compound, space group, theory, result
Rb6SeI2Cl2, C2/m, r2SCAN+rVV10, electric field gradient Vzz at Se 3.16 ×10²¹ V/m²; asymmetry parameter η of the Se EFG tensor 0.28; electric field gradient Vzz at I -0.62 ×10²¹ V/m²; asymmetry parameter η of the I EFG tensor 0.72; I quadrupolar coupling constant CQ (absolute value) 10.3 MHz; frequency of the uppermost I NQR line 2.86 MHz
RbK2PuBr6, P21/c, r2SCAN+U, electric field gradient Vzz at Rb -1.89 ×10²¹ V/m²; asymmetry parameter η of the Rb EFG tensor 0.52; Rb quadrupolar coupling constant CQ (absolute value) 6.10 MHz; frequency of the uppermost Rb NQR line 3.18 MHz; electric field gradient Vzz at K 1.09 ×10²¹ V/m²; asymmetry parameter η of the K EFG tensor 0.64
AuTe2Se, C2/m, r2SCAN+rVV10, electric field gradient Vzz at Te -10.6 ×10²¹ V/m²; asymmetry parameter η of the Te EFG tensor 0.65; electric field gradient Vzz at Se 30.6 ×10²¹ V/m²; asymmetry parameter η of the Se EFG tensor 0.46
LiAuI4, P21/c, r2SCAN+rVV10, electric field gradient Vzz at Li -0.036 ×10²¹ V/m²; asymmetry parameter η of the Li EFG tensor 0.94; Li quadrupolar coupling constant CQ (absolute value) 0.035 MHz
PaNF, R-3m, r²SCAN, electric field gradient Vzz at N -0.124 ×10²¹ V/m²; asymmetry parameter η of the N EFG tensor 0.00; N quadrupolar coupling constant CQ (absolute value) 0.061 MHz; frequency of the uppermost N NQR line 0.046 MHz; electric field gradient Vzz at F 1.24 ×10²¹ V/m²; asymmetry parameter η of the F EFG tensor 0.00
CaAgAsO4, Cmcm, r²SCAN, electric field gradient Vzz at As 2.24 ×10²¹ V/m²; asymmetry parameter η of the As EFG tensor 0.53; As quadrupolar coupling constant CQ (absolute value) 16.9 MHz; frequency of the uppermost As NQR line 8.82 MHz
Rb3CeSb2Te6, C2/m, r2SCAN+rVV10, electric field gradient Vzz at Sb -1.83 ×10²¹ V/m²; asymmetry parameter η of the Sb EFG tensor 0.02; Sb quadrupolar coupling constant CQ (absolute value) 24.1 MHz; frequency of the uppermost Sb NQR line 7.22 MHz
Ca2Pt2Ag, C2/c, r²SCAN, electric field gradient Vzz at Ca 2.37 ×10²¹ V/m²; asymmetry parameter η of the Ca EFG tensor 0.52; Ca quadrupolar coupling constant CQ (absolute value) 2.34 MHz; frequency of the uppermost Ca NQR line 0.487 MHz; electric field gradient Vzz at Ag -11.7 ×10²¹ V/m²; asymmetry parameter η of the Ag EFG tensor 0.23
TiMn6Al6, Imm2, r²SCAN, electric field gradient Vzz at Ti 1.87 ×10²¹ V/m²; asymmetry parameter η of the Ti EFG tensor 0.04; Ti quadrupolar coupling constant CQ (absolute value) 11.2 MHz; frequency of the uppermost Ti NQR line 2.40 MHz
Zr5FePb3, P63/mcm, r²SCAN, electric field gradient Vzz at Fe -2.82 ×10²¹ V/m²; asymmetry parameter η of the Fe EFG tensor 0.00; electric field gradient Vzz at Pb -23.0 ×10²¹ V/m²; asymmetry parameter η of the Pb EFG tensor 0.60
Mg2GaTaN4, Pmn21, r²SCAN, electric field gradient Vzz at Mg -0.83 ×10²¹ V/m²; asymmetry parameter η of the Mg EFG tensor 0.53; Mg quadrupolar coupling constant CQ (absolute value) 3.98 MHz; frequency of the uppermost Mg NQR line 1.14 MHz; electric field gradient Vzz at Ga -1.65 ×10²¹ V/m²; asymmetry parameter η of the Ga EFG tensor 0.66
Na2CeGeSe4, P2/m, r2SCAN+rVV10, electric field gradient Vzz at Ge 1.50 ×10²¹ V/m²; asymmetry parameter η of the Ge EFG tensor 0.17; Ge quadrupolar coupling constant CQ (absolute value) 7.10 MHz; frequency of the uppermost Ge NQR line 1.18 MHz
V2Ni, Fmmm, r²SCAN, electric field gradient Vzz at V 1.20 ×10²¹ V/m²; asymmetry parameter η of the V EFG tensor 0.05; V quadrupolar coupling constant CQ (absolute value) 1.51 MHz; frequency of the uppermost V NQR line 0.324 MHz; electric field gradient Vzz at Ni -0.85 ×10²¹ V/m²; asymmetry parameter η of the Ni EFG tensor 0.11
VNi6Al, P4/mmm, r²SCAN, electric field gradient Vzz at V 0.91 ×10²¹ V/m²; asymmetry parameter η of the V EFG tensor 0.00; V quadrupolar coupling constant CQ (absolute value) 1.14 MHz; frequency of the uppermost V NQR line 0.245 MHz; electric field gradient Vzz at Al 0.04 ×10²¹ V/m²; asymmetry parameter η of the Al EFG tensor 0.00
CrTi3Te8, R-3m, r2SCAN+rVV10, electric field gradient Vzz at Cr -2.39 ×10²¹ V/m²; asymmetry parameter η of the Cr EFG tensor 0.01; Cr quadrupolar coupling constant CQ (absolute value) 8.67 MHz; frequency of the uppermost Cr NQR line 4.33 MHz; electric field gradient Vzz at Ti -2.80 ×10²¹ V/m²; asymmetry parameter η of the Ti EFG tensor 0.05
RhGeO4, I41md, r²SCAN, electric field gradient Vzz at Rh -7.27 ×10²¹ V/m²; asymmetry parameter η of the Rh EFG tensor 0.10; electric field gradient Vzz at Ge -2.94 ×10²¹ V/m²; asymmetry parameter η of the Ge EFG tensor 0.08; Ge quadrupolar coupling constant CQ (absolute value) 13.9 MHz; frequency of the uppermost Ge NQR line 2.32 MHz
V4Ru4Rh5, I4/m, r²SCAN, electric field gradient Vzz at V -0.80 ×10²¹ V/m²; asymmetry parameter η of the V EFG tensor 0.34; V quadrupolar coupling constant CQ (absolute value) 1.00 MHz; frequency of the uppermost V NQR line 0.213 MHz; electric field gradient Vzz at Ru -2.07 ×10²¹ V/m²; asymmetry parameter η of the Ru EFG tensor 0.94
CaTi(BO3)2, R-3, r²SCAN, electric field gradient Vzz at Ca -1.40 ×10²¹ V/m²; asymmetry parameter η of the Ca EFG tensor 0.00; Ca quadrupolar coupling constant CQ (absolute value) 1.38 MHz; frequency of the uppermost Ca NQR line 0.296 MHz; electric field gradient Vzz at Ti -0.69 ×10²¹ V/m²; asymmetry parameter η of the Ti EFG tensor 0.00
YAg2BiS4, P2/m, r²SCAN, electric field gradient Vzz at Y 2.00 ×10²¹ V/m²; asymmetry parameter η of the Y EFG tensor 0.43; electric field gradient Vzz at Bi 1.87 ×10²¹ V/m²; asymmetry parameter η of the Bi EFG tensor 0.43; Bi quadrupolar coupling constant CQ (absolute value) 19.0 MHz; frequency of the uppermost Bi NQR line 3.13 MHz
ZrNiPdAl, P63mc, r²SCAN, electric field gradient Vzz at Zr -7.07 ×10²¹ V/m²; asymmetry parameter η of the Zr EFG tensor 0.00; Zr quadrupolar coupling constant CQ (absolute value) 30.1 MHz; frequency of the uppermost Zr NQR line 9.02 MHz; electric field gradient Vzz at Ni -2.29 ×10²¹ V/m²; asymmetry parameter η of the Ni EFG tensor 0.00
Sr3MgIr8, R3m, r²SCAN, electric field gradient Vzz at Mg -0.24 ×10²¹ V/m²; asymmetry parameter η of the Mg EFG tensor 0.00; Mg quadrupolar coupling constant CQ (absolute value) 1.18 MHz; frequency of the uppermost Mg NQR line 0.354 MHz
RaSrBiI, R3m, r2SCAN+rVV10, electric field gradient Vzz at Ra 6.70 ×10²¹ V/m²; asymmetry parameter η of the Ra EFG tensor 0.00; electric field gradient Vzz at Sr 3.79 ×10²¹ V/m²; asymmetry parameter η of the Sr EFG tensor 0.00; Sr quadrupolar coupling constant CQ (absolute value) 28.0 MHz; frequency of the uppermost Sr NQR line 4.66 MHz
SrSnSiS4, P21/m, r²SCAN, electric field gradient Vzz at Si 1.73 ×10²¹ V/m²; asymmetry parameter η of the Si EFG tensor 0.91
RbLi2PSe4, I-42m, r2SCAN+rVV10, electric field gradient Vzz at Rb 0.067 ×10²¹ V/m²; asymmetry parameter η of the Rb EFG tensor 0.00; Rb quadrupolar coupling constant CQ (absolute value) 0.217 MHz; frequency of the uppermost Rb NQR line 0.108 MHz; electric field gradient Vzz at Li 0.123 ×10²¹ V/m²; asymmetry parameter η of the Li EFG tensor 0.00
Cs2PbI4, C2/m, r2SCAN+rVV10, electric field gradient Vzz at Cs -2.72 ×10²¹ V/m²; asymmetry parameter η of the Cs EFG tensor 0.10; Cs quadrupolar coupling constant CQ (absolute value) 0.225 MHz; frequency of the uppermost Cs NQR line 0.048 MHz; electric field gradient Vzz at Pb 5.26 ×10²¹ V/m²; asymmetry parameter η of the Pb EFG tensor 0.63
AgCrPuO6, P-31c, r2SCAN+U, electric field gradient Vzz at Ag 0.94 ×10²¹ V/m²; asymmetry parameter η of the Ag EFG tensor 0.00; electric field gradient Vzz at Cr -1.98 ×10²¹ V/m²; asymmetry parameter η of the Cr EFG tensor 0.00; Cr quadrupolar coupling constant CQ (absolute value) 7.19 MHz; frequency of the uppermost Cr NQR line 3.59 MHz
RbBaYCl6, P-31c, r2SCAN+rVV10, electric field gradient Vzz at Rb 2.04 ×10²¹ V/m²; asymmetry parameter η of the Rb EFG tensor 0.00; Rb quadrupolar coupling constant CQ (absolute value) 6.59 MHz; frequency of the uppermost Rb NQR line 3.29 MHz; electric field gradient Vzz at Ba 6.83 ×10²¹ V/m²; asymmetry parameter η of the Ba EFG tensor 0.00
La6CoIn2N, P-1, r²SCAN, electric field gradient Vzz at Co -17.1 ×10²¹ V/m²; asymmetry parameter η of the Co EFG tensor 0.01; Co quadrupolar coupling constant CQ (absolute value) 174 MHz; frequency of the uppermost Co NQR line 37.3 MHz; electric field gradient Vzz at In 0.99 ×10²¹ V/m²; asymmetry parameter η of the In EFG tensor 0.85
Sc4Rh2ZnGa, R-3m, r²SCAN, electric field gradient Vzz at Ga 0.00 ×10²¹ V/m²
PdF2, P21/c, r2SCAN+rVV10, electric field gradient Vzz at F -14.0 ×10²¹ V/m²; asymmetry parameter η of the F EFG tensor 0.98
Sc5Au2Ga2, Cmce, r²SCAN, electric field gradient Vzz at Ga -3.16 ×10²¹ V/m²; asymmetry parameter η of the Ga EFG tensor 0.92; Ga quadrupolar coupling constant CQ (absolute value) 13.1 MHz; frequency of the uppermost Ga NQR line 7.41 MHz
CeHICl, P-3m1, r2SCAN+rVV10, electric field gradient Vzz at H -0.39 ×10²¹ V/m²; asymmetry parameter η of the H EFG tensor 0.00; H quadrupolar coupling constant CQ (absolute value) 0.027 MHz; frequency of the uppermost H NQR line 0.020 MHz; electric field gradient Vzz at I 6.46 ×10²¹ V/m²; asymmetry parameter η of the I EFG tensor 0.00